## As2 Cd1 Ge1 N4 (No. 4)
r2SCAN+rVV10 results
unit-cell volume (16 atoms): 237.6 Å³

## ordered Mg0.2Hg0.8Se (No. 119)
PET-MAD-S 1.6 (machine-learned potential) results
unit-cell volume: 581.4 Å³
number of atoms in the cell: 20
volume per atom: 29.07 Å³